At the HSE06, without spin-orbit coupling level, AlCl3 in C2/m shows a calculated band gap in the photodiode of 6.62 eV.
According to HSE06, without spin-orbit coupling, magnesium orthoborate in Pnnm has a calculated band gap in the photodiode of 7.27 eV.